NaLiCO3 (P-6) by DFT (r2SCAN) -> calculated band gap Eg 5.27 eV
non-crystalline B13Fe67Zr20 by DFT (r2SCAN) (remark: a learned potential made the glass) -> density d 7.18 g/cc
Ca2Se6Tl3U (No. 12) by r2SCAN+rVV10 -> principal EFG component Vzz at the Ca site 0.62 ×10²¹ V/m², electric field gradient asymmetry η at the calcium nucleus 0.53, magnitude of CQ(Ca) 0.612 MHz, highest pure quadrupole resonance frequency of calcium 0.127 MHz
IrSr3 (No. 63) by r2SCAN+rVV10 -> unscreened plasma energy of the conduction electrons 2.59 eV, lowest bare plasma energy over all polarisations 2.07 eV, lowest plasmon frequency 6.29 eV, plasmonic quality factor −ε1/ε2 at 633 nm 0.14, solar absorptivity of the opaque material 50 %, visible light transmittance of a 10 nm film 38 %
AlGa2PdSc4 (No. 166) by DFT (r2SCAN) -> principal EFG component Vzz at the Pd site 2.56 ×10²¹ V/m², electric field gradient asymmetry η at the palladium nucleus 0.00, magnitude of CQ(Pd) 40.8 MHz, highest pure quadrupole resonance frequency of palladium 12.3 MHz, principal EFG component Vzz at the Ga site 0.21 ×10²¹ V/m², electric field gradient asymmetry η at the gallium nucleus 0.00
BaGeO5Zr (No. 15) by DFT (r2SCAN) (remark: without LO-TO splitting) -> highest phonon wavenumber at q = 0 (without LO–TO splitting) 844 cm^-1
AsS2SiZr2 (No. 115) by DFT (r2SCAN) -> number of 4d electrons per zirconium atom in filled states 3.0, number of 3p electrons per silicon atom in filled states 2.7, number of 4s electrons per arsenic atom in filled states 1.5, occupied As 4s band center relative to the Fermi level -12.42 eV, number of 4p electrons per arsenic atom in filled states 3.5, occupied As 4p band center relative to the Fermi level -5.10 eV
InO6ScW (No. 163) by DFT (r2SCAN) -> distance between the nearest tungsten and oxygen atoms 1.92 angstrom, distance between the nearest scandium and oxygen atoms 2.09 angstrom, distance between the nearest indium and oxygen atoms 2.19 angstrom
amorphous Zr0.9Ga0.1O1.95 on 4H-SiC by r2SCAN with hybrid band edges (remark: a learned potential made the glass; this method failed a lab check: barrier for electrons) -> CBO (insulator relative to the semiconductor) 0.388 eV
Co2FeSi (111)/CdBr2 (0001) [4H polytype] stack by r2SCAN+rVV10 (remark: this method failed a lab check: work of separation) -> work of separation per unit area 0.691 J/m²
CdF24Mn15O4 (No. 8) by r2SCAN+U -> volume per atom 12.2 Å3/atom
AlMg5Sc6 (No. 65) by DFT (r2SCAN) -> number of electrons outside the atoms per formula unit 0.39
CuLu2O14S2Te2 (No. 2), temperature: 300 K by DFT (r2SCAN) -> cubic-to-harmonic force ratio in percent at classical thermal displacements 14, four-phonon percentage of the total scattering rate of heat-carrying phonons 17, tunnelling contribution as a percentage of thermal conductivity 13
NaHgPO4 (Cmcm) by DFT-PBEsol -> calculated maximum gap around the Fermi energy 1.758 eV, calculated HOMO-LUMO gap 1.758 eV
Cd3O8P2 (No. 14), temperature: 300 by Boltzmann equation in PET-MAD, on a structure that the potential relaxed and DFT didn't -> average κL at 300 K (MLIP, BTE) 0.83 W/m·K, largest eigenvalue of the κl tensor at 300 K (MLIP + BTE) 1.00 W/m·K, smallest eigenvalue of κ_lat (ML potential, phonon BTE, T = 300 K) 0.71 W/m·K, κL,max/κL,min at 300 K (MLIP, BTE) 1.41, MLIP-BTE average κ_lat at 300 K with no isotope scattering 0.83 W/m·K, average phonon linewidth-to-frequency ratio at 300 K from the Boltzmann transport equation with a machine-learned interatomic potential 6.31 %
Ni3PtS6 (No. 148), ordering with R-3 symmetry, 50% of pairs unlike by hybrid DFT (HSE06) -> calculated band gap Eg 0.00 eV